First-principles data

With DFT-PBE, we obtain for CaO4Rh2 [Fd-3m, cubic] (+4.5% shear, axes [001] and [110]) (remark: doubtful) a directionally averaged hole effective mass (harmonic mean) of 2.316 m_e. Calculations on ceria (CeO2) [Fm-3m, cubic] (uniaxial [111] strain of +1%) with DFT-PBEsol yield a min. optical phonon freq. at Γ (imag. as negative) of 272.9 cm^-1. With DFT-r2SCAN, we obtain for BaAl2O4 [P6322] a ρ of 4.06 g cm⁻³ and a cohesive energy E_c of 6.26 eV/atom. Measurements on BaAl2O4 (P63) find a density of 3.99 g/cm³. With DFT-PBE, we obtain for MgF2 [Im-3m] a ρ of 1.06 g cm⁻³, a decomposition energy ΔE_d (compound minus competing phases) of 140 meV atom⁻¹ and a cohesive energy E_c of 4.65 eV/atom. In the lab, MgF2 (P42/mnm) shows a density of 3.2 g/cm³ and a cohesive energy of 1471 kJ/mol (atomization energy of the solid).